1. Po$_3$Se$_4$ (R-3m), start: r²SCAN: G0W0@r2SCAN G0W0 electron lifetime at 2 eV 4.1 fs, hot-electron inelastic mean free path at 2 eV calculated with G0W0 2.9 nm, τ$_h$ at 2 eV (G₀W₀) 7.4 fs, hot-hole inelastic mean free path λ$_h$ at 2 eV from one-shot GW 5.8 nm, hot-electron inelastic mean free path at 5 eV calculated with G0W0 4.6 nm
2. Sn$_2$AsTe (R-3m): G0W0@r2SCAN G0W0 electron lifetime at 2 eV 15.2 fs, hot-electron inelastic mean free path at 2 eV calculated with G0W0 18.5 nm, hot-electron inelastic mean free path at 5 eV calculated with G0W0 2.4 nm, τ$_h$ at 2 eV (G₀W₀) 7.4 fs, hot-hole inelastic mean free path λ$_h$ at 2 eV from one-shot GW 6.6 nm
3. Ta$_4$Nb$_2$C$_5$ (C2/m): G0W0@r2SCAN G0W0 electron lifetime at 2 eV 9.4 fs, hot-electron inelastic mean free path at 2 eV calculated with G0W0 3.6 nm, hot-electron inelastic mean free path at 5 eV calculated with G0W0 0.7 nm, τ$_h$ at 2 eV (G₀W₀) 11.4 fs, hot-hole inelastic mean free path λ$_h$ at 2 eV from one-shot GW 5.3 nm
4. Ta$_5$GeB$_2$ (I4/mcm): G0W0@r2SCAN G0W0 electron lifetime at 2 eV 13.2 fs, hot-electron inelastic mean free path at 2 eV calculated with G0W0 6.2 nm, hot-electron inelastic mean free path at 5 eV calculated with G0W0 0.8 nm, τ$_h$ at 2 eV (G₀W₀) 7.6 fs, hot-hole inelastic mean free path λ$_h$ at 2 eV from one-shot GW 1.5 nm